Simulation summary

Formula, Space group, Case, Theory, Remark, Result
BaO, P6_3/mmc, -, r2SCAN+rVV10, -, distance to the next valence band 0.18 eV
Pb2ZrTiO6, R3m, "S substituting for O, 9b (0.17 0.83 0.29), allowed μ_i giving the lowest defect E_form", r2SCAN with HSE06 band edges, further charges may be stable, formation energy with Fermi level in mid gap 2.36 eV
Li2ZnGeF6, R3, -, r2SCAN, -, distance to the next valence band 1.96 eV
YNiPdIn, F-43m, -, r2SCAN, -, "electrons per atom (filled shells, Y 4d) 2.2; band centre from the Fermi level (filled shells, Y 4d) -2.58 eV; electrons per atom (filled shells, Ni 3d) 8.9; band centre from the Fermi level (filled shells, Ni 3d) -1.48 eV; electrons per atom (filled shells, Pd 4d) 9.3; band centre from the Fermi level (filled shells, Pd 4d) -3.34 eV"
ZrS2, R-3m, -, HSE06 + SOC, -, "undoped conductivity over relaxation time (a, 900 K) 0.00098 ×10¹⁸ per Ω m s; undoped conductivity over relaxation time (c, 900 K) 0.0010 ×10¹⁸ per Ω m s"
ZrAuGa, C2/m, -, HSE06, -, formation energy -0.62 eV/atom
Sr2Cu3InSn4, P-4m2, -, r2SCAN, -, states at Fermi level with spin-orbit coupling 0.29 per eV per atom
NaLi2BiI6, R3, "biaxial ε_∥ = -1.5%, (0001) plane", r2SCAN, -, volume 35.5 Å³/atom
FePt4PdP, P4/mmm, -, SevenNet-0 (machine-learned potential), -, formation energy -0.26 eV/atom
AgF, Pmmn, -, r2SCAN, -, states at the Fermi level per eV per atom of its element (Ag 4d) 0.081; states at the Fermi level per eV per atom of its element (F 2p) 0.040
Hf2Te, C2/m, -, r2SCAN, -, states at the Fermi level 0.59 per eV per atom
MoFe4Ni15, P4/mmm, -, r2SCAN + SOC, -, spin magnetisation 1.16 T
NbPdCu4, F-43m, -, r2SCAN, -, field gradient Vzz (Nb) 0.00 ×10²¹ V/m²; field gradient Vzz (Pd) 0.00 ×10²¹ V/m²; field gradient Vzz (Cu) -4.39 ×10²¹ V/m²; field gradient's asymmetry (Cu) 0.00; quadrupole coupling size (Cu) 23.3 MHz; highest NQR line (Cu) 11.7 MHz
Li2GaAlO4, I-4, -, MACE-MPA-0 (machine-learned potential), -, volume 10.9 Å³/atom
Mg3Al14O24, Cm, -, r2SCAN, -, vibrational free energy (50 K) 90 meV/atom; vibrational free energy (100 K) 90 meV/atom; vibrational free energy (200 K) 86 meV/atom; vibrational free energy (298 K) 78 meV/atom; vibrational free energy (600 K) 20 meV/atom; vibrational free energy (1000 K) -110 meV/atom
Sc2MgAg2Au2In, P-4m2, -, r2SCAN, -, wavelength (dip in reflectance) 430 nm; reflectance (dip in reflectance) 39 %
Al2Se3, P2_1/c, -, r2SCAN+rVV10, -, hole density of states mass 5.6 m_e; effective density of valence states at 300 K 3.3e+20 per cm³; distance to the next valence band 0.00 eV
La4PdCu, P4/mcc, -, r2SCAN, -, field gradient's asymmetry (Cu) 0.00
alpha-V2O5, Pmmn, "C substituting for O, at (0.25, 0.25, 1.01) on Wyckoff site 2a, growth optimized to form this defect", r2SCAN+rVV10 with HSE06 band edges, further charges may be stable, formation energy with Fermi level at valence band top (charge +4) -3.82 eV; formation energy with Fermi level at valence band top (charge +3) -2.14 eV
AgRhF4, P2_1/c, -, r2SCAN, -, field gradient Vzz (Ag) 10.5 ×10²¹ V/m²; field gradient's asymmetry (Ag) 0.62; field gradient Vzz (Rh) -8.03 ×10²¹ V/m²; field gradient's asymmetry (Rh) 0.14
RbYSnTe3, P2_1/m, -, r2SCAN+rVV10, -, nearest neighbours (Sn–Te) 2.84 Å; nearest neighbours (Y–Te) 3.04 Å; nearest neighbours (Rb–Te) 3.61 Å
HfZr2Sb2, P4/mbm, -, r2SCAN, -, colour CIELAB (L*) 75; colour CIELAB (a*) 2; colour CIELAB (b*) 2; colour CIELAB (C*) 3
orthorhombic VIr, -, -, PBEsol, -, density of states within about 0.2 eV of the Fermi level 0.673 states/eV per atom; mean Fermi velocity 2.787 10⁵ m/s
NiBr2, R-3m, -, r2SCAN+U+rVV10 shifted to the HSE06 gap, -, refractive index at long wavelengths 2.09; electronic permittivity 4.35; refractive index at 589 nm 2.16; birefringence at long wavelengths 0.074; birefringence at 589 nm 0.085; Abbe number 18
Ba2GeSe4(0 0 1), P2_1/m, "terminated by Ba over Se, from the bulk band edges", HSE06, -, surface ionization energy 4.47 eV
TaVRuGa, F-43m, -, r2SCAN, -, interband ε2 (3 eV) 26; interband ε2 (5 eV) 13
La2Pt6Zn, P-3m1, -, r2SCAN, -, elastic constant (C11) 243 GPa; elastic constant (C12) 107 GPa; elastic constant (C13) 118 GPa; elastic constant (C33) 187 GPa; elastic constant (C44) 25.6 GPa; elastic constant (C14) 12.9 GPa
Ba2ZrMnO6, Fm-3m, -, HSE06, not the ground state, volume 13.0 Å³/atom
TiFeRhAl, F-43m, -, r2SCAN, -, highest polar longitudinal frequency 359 cm-1
GaOCl, Pca21, (010) surface, r2SCAN+rVV10, -, surface energy 0.09 J/m2
Tl3DySc2S6, C2/m, -, r2SCAN, -, mean electron effective mass 0.90 m_e
Ge6SnSe8, R-3, "sheet, 1 layer", LDA, -, mean electron effective mass 0.37 m_e